Calculated properties

Task: estimate the hybrid DFT (HSE06) result for indium orthoniobate (InNbO4) (P2_12_12, #18).
Answer: theoretical band gap 3.8 eV

Task: estimate the r2SCAN with HSE06 band edges result for Ta on Ti's site in Ti2O(PO4)2 (P-1) (site 2i at 0.28 0.77 0.15, in the growth that favours it most) (remark: further charges may be stable).
Answer: charge-state +1 formation energy (E_F at the VB maximum) -3.21 eV

Q: What does r2SCAN+rVV10 give for BaBiFS2 (P4/nmm, #129)?
A: The valence-band hole effective mass within the ab plane is 0.33 m₀ and the hole effective mass along [001] is 37 m₀.

Task: estimate the DFT (r2SCAN) result for carbon substituting for boron (C_B) in BCaNi3Pd (P6/mmm, #191) (substitution level 1/6).
Answer: cell parameter a 5.075 Å, length of lattice vector c 7.005 Å, avg. dopant–NN distance (6 neighbors) 1.942 Å and volume change per atom -0.274 %

Task: estimate the DFT-PBEsol result for S3SeSr5Te (Cm, #8).
Answer: mass density 4.240 g/cm³, mean nearest-neighbor separation 3.007 Å, cell parameter a 14.38 Å, b lattice parameter 4.340 Å, length of lattice vector c 10.68 Å and angle between the a and c axes of the conventional cell 119.5 degrees

Task: estimate the DFT (r2SCAN) result for H4Li4Rh (I4/m, #87).
Answer: formation energy -0.5 eV/atom

Task: estimate the B3LYP result for Li2ZnGe (F-43m) (on the r2SCAN structure).
Answer: theoretical direct band gap 1.39 eV

Task: estimate the r2SCAN+rVV10 result for La2SeSn (Cmcm, #63) (remark: metallic, and in good metals electrons carry most of the heat).
Answer: bulk/shear modulus ratio 1.97, speed of longitudinal sound waves 4.10 km s⁻¹, shear-wave speed c_s 2.25 km s⁻¹, mean sound speed 2.51 km s⁻¹, Debye temp. 240 K and minimum lattice thermal conductivity 0.49 W m⁻¹ K⁻¹

Task: estimate the DFT (r2SCAN) result for Ti2Mn3Fe (R-3m).
Answer: saturation magnetisation μ_0M_s 0.79 T and degree of spin polarisation at the Fermi energy 52 %

Q: What does MACE-MPA-0 (machine-learned potential) give for alpha-niobium(IV) oxide (shear strain of +1.2% between the [001] and [110] directions) (remark: without LO-TO splitting)?
A: The highest Γ-point phonon frequency is 626 cm⁻¹.

Task: estimate the r2SCAN+rVV10 result for the interface between Ce (001) and YF3 (010) (remark: this method failed a lab check: a work of adhesion's change between two substrates).
Answer: W_sep 0.60 J m-2, adhesion work (no more than twice the surface energy of the metal) 0.60 J m-2 and contact angle (CA) 126 degrees

Q: What does r2SCAN+rVV10 give for Ga2CrS4 (P-1)?
A: The elastic stiffness C44 is 13.0 GPa, the elastic stiffness C55 is 13.6 GPa, the elastic stiffness C66 is 33.7 GPa, the elastic stiffness C14 is -0.5 GPa, the elastic stiffness C15 is 0.0 GPa and the elastic stiffness C16 is 1.6 GPa.

Q: What does r2SCAN+rVV10 give for BaCuSb3 (Cmcm, #63)?
A: The magnitude of C_Q(Cu) is 8.21 MHz and the frequency of the uppermost Cu NQR line is 4.15 MHz.

Task: estimate the r2SCAN+rVV10 with HSE06 band edges result for an aluminum monovacancy (V_Al) in AlCdSSb (R3m, #160) (defect formation energy minimized over growth conditions) (remark: further charges may be stable).
Answer: defect formation energy E^f for a mid-gap Fermi level 2.69 eV

Q: What does DFT (r2SCAN) give for Ca2H5Rh (I4mm, #107)?
A: The valence-band hole effective mass within the ab plane is 1.9 m₀ and the hole effective mass along [001] is 1.2 m₀.

Task: estimate the DFT (r2SCAN) result for NiPdScZn (F-43m, #216).
Answer: elastic shear modulus 20.0 GPa, Young's modulus 57.3 GPa, negative ratio of transverse to axial strain 0.43, mass density 7.81 g/cm³, bulk modulus 136 GPa and universal elastic anisotropy index 30

Task: estimate the PBEsol+DMFT result for CrPt5 (Pm, #6) (uniaxial [010] strain of +2.4%).
Answer: largest persistent d-electron local moment in the paramagnet 3.426 μ_B and maximum equal-time d-shell moment 3.683 μ_B

Q: What does LAK give for C4HfMoNb2 (C2/m, #12) ([001] axis strained by +1.5%, remaining dimensions unchanged)?
A: The electronic DOS in a window of about ±0.2 eV centered on the Fermi energy is 0.398 states/eV per atom.

Q: What does DFT (r2SCAN) give for BaIn2O4 (Pnma, #62)?
A: The ΔE_hull is 0.0 meV per atom, the energy of cohesion is 4.77 eV/atom and the mass density is 7.20 g/cm³.

Task: estimate the DFT (r2SCAN) result for Nb3Ga2/SiGe (110).
Answer: γ_int 0.98 J m-2

Task: estimate the SCAN+rVV10 result for the (110) facet of KNa2P (Fm-3m, #225) (12.7 Å thick film).
Answer: CBM depth below vacuum 2.4 eV

Task: estimate the r2SCAN+D3(BJ) result for AuH4NS4W (I-4, #82).
Answer: theoretical direct band gap 1.919 eV

Q: What does r2SCAN+rVV10 shifted to the HSE06 gap give for AuCl2IRb4 (P2/m, #10)?
A: The E_onset (direct absorption, α = 1/μm) is 3.83 eV, the theoretical absorption onset energy minus bandgap is 0.01 eV, the E_onset (direct absorption, α = 10/μm) is 4.07 eV, the linear absorption coefficient (direct transitions, 589 nm) is 0.00 per μm and the photovoltaic efficiency limit of a 0.5 μm film from direct optical transitions is 0.2 %.

Task: estimate the DFT (r2SCAN) result for L12 MnNi3 (Pm-3m, #221) (under biaxial strain of +0.8% in the (001) plane).
Answer: lowest ω_opt(Γ) (< 0 if imaginary) 209.8 cm⁻¹